DFT results

DFT-r2SCAN gives TlPb4Se5 in No. 87 a mass per unit volume of 8.13 g/cc, an energy above the convex hull of competing phases of 20 meV atom⁻¹, a cohesive energy per atom of 3.19 eV atom⁻¹ and a total DOS at the Fermi energy of 0.27 per eV per atom.
DFT (LDA) gives TiSi3C4 in No. 25 a mean high-frequency relative permittivity of 10.26 and a directionally averaged long-wavelength refractive index of 3.203.
HSE06 with spin–orbit coupling gives conduction electrons in Ag2TeS3 in No. 9 a Seebeck coefficient at 900 K and a carrier concentration of 1e+18 cm⁻³ of -702 uV/K, a Seebeck coefficient at 900 K and a carrier concentration of 1e+19 cm⁻³ of -504 uV/K, a Seebeck coefficient at 900 K and a carrier concentration of 1e+20 cm⁻³ of -307 uV/K and a Seebeck coefficient at 900 K and a carrier concentration of 1e+21 cm⁻³ of -123 uV/K.
r²SCAN+rVV10 and r²SCAN predicts that In2S3 (diindium trisulfide) in No. 44 has a Frohlich constant for electrons of 1.06, a binding energy of the electron polaron of 24 meV, an electron effective mass including polaronic renormalisation of 0.25 m₀, an αh of 2.74, an Eb (hole polaron) of 67 meV and an average energy of the polar longitudinal-optic modes of 22 meV.
DFT-r2SCAN gives Cs2Li3AlO4 in No. 72 a Vzz(Cs) of -5.53 ×10²¹ V/m², an asymmetry parameter of the electric field gradient at Cs of 0.21, an abs(CQ) for Cs of 0.458 MHz, a highest nuclear quadrupole resonance frequency of cesium of 0.098 MHz, a Vzz(Al) of 2.52 ×10²¹ V/m² and an asymmetry parameter of the electric field gradient at Al of 0.02.
DFT-PBEsol gives SrMgGa4 in No. 187 an average volume per atom of 21 A^3/atom.
r²SCAN+rVV10 predicts that HgSe2·2NH3 in No. 2 has an energy above the convex hull of 55 meV atom⁻¹, a cohesive energy per atom of 2.97 eV atom⁻¹, a mass per unit volume of 4.51 g/cc and a formation energy with SOC of -0.262 eV atom⁻¹.
DFT-HSE06 gives Ba2CuFeO3S in P4/nmm (on the lattice of Sr2CuFeO3S) a largest local spin magnetic moment μ_spin of 4.121 μB.